Simulation summary

formula & symmetry & functional & remark & result \\
\hline
Nb-Os compound Nb8Os & I4/mmm & GFN1-xTB (tight binding) & - & unit-cell volume 328.4 Å³; number of atoms in the cell 18; volume per atom 18.25 Å³ \\
niobium telluride NbTe3 & P2_1/m & rev-vdW-DF2 & - & unit-cell volume 217.1 Å³; number of atoms in the cell 8 \\
potassium manganese plutonium chloride KMnPuCl6 & P-31c & r2SCAN+U & - & volume of the conventional unit cell 552.8 Å³; number of atoms in the cell 18; volume per atom 30.71 Å³ \\
hafnium zirconium tin antimonide Hf2Zr3SnSb3 & Cmcm & r²SCAN & - & volume of the conventional unit cell 791.6 Å³; number of formula units Z 4 \\
Hf2Sn2S5Se3 & Pm & HSE06+D3 & - & conventional cell volume 294.4 Å³; number of formula units Z 1 \\
Cu7Ge4KMn4Se16 & P1 & HSE06 & - & conventional cell volume (32 atoms) 756.8 Å³ \\
Ga4S2SeTe & Cm & vdW-DF-C09 & - & cell volume V 394.9 Å³; number of formula units Z 2 \\
francium tin chloride Fr2SnCl4 & I4/mmm & PBEsol & - & unit-cell volume (Z = 2) 528.6 Å³; volume per atom 37.76 Å³ \\
Al-In compound Al3In & Pm-3m & PET-MAD-S 1.6 (machine-learned potential) & - & volume of the unit cell 73.02 Å³; number of formula units Z 1 \\
O6Si2SrZn & P1 & PBE & - & conventional cell volume 137.5 Å³; number of formula units Z 1 \\
AlWO4 & I41md & r²SCAN & - & cell volume V (24 atoms) 241.0 Å³; volume per atom 10.04 Å³ \\
Ti-Cu-Al compound TiCuAl2 & P4/mmm & PET-OMAD-S (machine-learned potential) & - & unit cell volume (4 atoms) 57.35 Å³ \\
Pt-Mn compound PtMn & Pm-3m & r2SCAN-L & not the ground state & unit-cell volume (2 atoms) 30.58 Å³ \\
CaScSeTe & R3m & rev-vdW-DF2 & - & volume of the conventional unit cell (hexagonal axes) 305.6 Å³; number of atoms in the cell 12 \\
orthorhombic Ga2Se3 & Imm2 & MACE-MPA-0 (machine-learned potential) & - & volume of the unit cell 263.1 Å³; number of atoms in the cell 10; volume per atom 26.31 Å³ \\
Ta-Ag-Zn compound TaAg5Zn4 & P4/mmm & r2SCAN+rVV10 & - & unit cell volume (Z = 1) 156.3 Å³ \\